DFT results

indium sulfide In₂S₃ (R-3c, no. 167) by PBE -> cell volume (hexagonal axes, Z = 6) 688.5 Å³
Chevrel MgMo₆S₈ by r2SCAN -> unit-cell volume (hexagonal axes) 820.4 Å³, number of atoms in the cell 45
cubic ZrOS by r2SCAN -> unit cell volume 187.3 Å³, number of atoms in the cell 12
AuSn2 (R-3m) by MACE-MPA-0 (machine-learned potential) (remark: doubtful) -> volume of the conventional unit cell (hexagonal axes) 236.1 Å³, number of atoms in the cell 9
ordered Ba₀.₂₅Ca₀.₇₅O (Pm-3m, no. 221) by SCAN+rVV10 -> cell volume V 128.2 Å³, number of atoms in the cell 8
intermetallic HfPtZn (P2₁/m, no. 11) by PBEsol -> cell volume V 100.1 Å³, number of atoms in the cell 6
CsSbSe₂ (P2₁/c, no. 14) by rVV10 -> cell volume V (Z = 4) 580.6 Å³
NdNiGe2 (Cmcm) by r2SCAN -> cell volume V 296.6 Å³, number of formula units Z 4, volume per atom 18.54 Å³
titanium iron gallium carbide TiFe₂GaC₂ (P6₃/mmc, no. 194) by PBEsol -> unit cell volume (12 atoms) 122.2 Å³
BaSrTi2O6 (Amm2) by rigid-ion Morse (force field) (remark: doubtful) -> unit cell volume (20 atoms) 249.0 Å³
ZnCH₂F₄ (F-43m, no. 216) by r2SCAN -> unit-cell volume (64 atoms) 722.6 Å³
BC8 Si by GFN1-xTB (tight binding) -> conventional cell volume 322.6 Å³, number of atoms in the cell 16